When BaAg2SiTe2Se2 in #5 is calculated with r²SCAN+rVV10 shifted to the HSE06 gap, the refractive index along a* (λ = 589 nm) is 2.89, the index of refraction along b at a wavelength of 589 nm is 3.12 and the refractive index at 589 nm for light polarized along c is 3.17. We ran r²SCAN shifted to the HSE06 gap on Rb2WO2F4 in #12 and found that its index of refraction at 589 nm for light polarized 30° from the c-axis is 1.58, its index of refraction along b at a wavelength of 589 nm is 1.59 and its index of refraction at 589 nm along a principal axis tilted 31° from a is 1.94. When BaCo2(PO4)2 in #14 is calculated with r²SCAN+U shifted to the HSE06 gap, the index of refraction at 589 nm along a principal axis tilted 32° from a is 1.65, the index of refraction at 589 nm for light polarized 29° from the c-axis is 1.67 and the index of refraction along b at a wavelength of 589 nm is 1.67. When K2SnBr6 (potassium hexabromostannate(IV)) in #128 is calculated with r²SCAN+rVV10 shifted to the HSE06 gap, the n(E ⊥ c) at 589 nm is 1.99 and the refractive index at 589 nm for light polarized along c is 1.95. We ran r²SCAN+rVV10 shifted to the HSE06 gap on AuAsSe in #29 and found that its refractive index for 589 nm light polarised parallel to the a-axis is 3.33, its index of refraction along b at a wavelength of 589 nm is 5.71 and its refractive index at 589 nm for light polarized along c is 5.94. We ran r²SCAN+rVV10 shifted to the HSE06 gap on CsK2TaTe4 (cesium potassium tantalum telluride) in #121 and found that its n(E ⊥ c) at 589 nm is 2.84 and its refractive index at 589 nm for light polarized along c is 2.83. When CsWCl6 in C2/c is calculated with r²SCAN+U+rVV10 shifted to the HSE06 gap, the index of refraction at 589 nm for light polarized 3° from the c-axis is 2.29, the index of refraction along b at a wavelength of 589 nm is 2.33 and the index of refraction at 589 nm approximately perpendicular to the bc-plane is 2.37. We ran r²SCAN shifted to the HSE06 gap on RbBeAsO4 in #33 and found that its refractive index for 589 nm light polarised parallel to the a-axis is 1.64, its index of refraction along b at a wavelength of 589 nm is 1.63 and its refractive index at 589 nm for light polarized along c is 1.63.